DFT results

With r²SCAN+rVV10 with HSE06 band edges, we obtain for a film of half-Heusler LiAlSi(110) on cubic MgTe2(110) a ΔEv (film relative to the substrate) of 1.32 eV and a ΔEc (film relative to the substrate) of 0.0395 eV.

With r²SCAN, we obtain for Ca3ScSn12 in P4/mmm a formation enthalpy of -0.33 eV atom⁻¹.

With AM05, we obtain for hexagonal Ba1 Rb1 Sb1 in P6_3/mmc, no. 194 a theoretical smallest valence-to-conduction band gap at the same k-point of 0.449 eV.

With HSEsol, we obtain for monoclinic Ba2 I2 O2 Zn1 in C2/m, no. 12 a theoretical VBM–CBM gap of 4.72 eV.

Calculations on CaIr2Ga9 in P6/mmm with r²SCAN yield a formation enthalpy of -0.39 eV atom⁻¹.

With r²SCAN+rVV10, we obtain for trigonal Hf6 N7 Na1 in P-3m1, no. 164 a magnetic moment per atom of 0.00 μB per atom.

With r²SCAN shifted to the HSE06 gap, we obtain for trigonal Cs2 F6 Te1 in P-3m1, no. 164 an ordinary-ray index of refraction at a wavelength of 589 nm of 1.66 and a RI at 589 nm (along c) of 1.65.

With HSE, we obtain for a random solid solution of BxGa1−xP (x = 0.933) in P6_3mc, no. 186 a theoretical VBM–CBM gap of 1.73 eV.

With r²SCAN, we obtain for β-lead dioxide in P4_2/mnm, no. 136 a magnetic moment per atom of 0.00 μB per atom.

Calculations on orthorhombic Al2 Ba2 Ca1 Ge2 in Immm, no. 71 with r²SCAN yield a density of states at the Fermi energy of 0.30 per eV per atom.

With r²SCAN+rVV10, we obtain for C18H14N2O4Zn in C2/c a magnitude of CQ(Zn) of 9.09 MHz and a highest Zn NQR frequency of 2.72 MHz.

With HSE, we obtain for monoclinic Ca2 O6 V1 W1 in P2_1/c, no. 14 a highest V on-site moment magnitude within atom-centered spheres of 2.03 Bohr magnetons.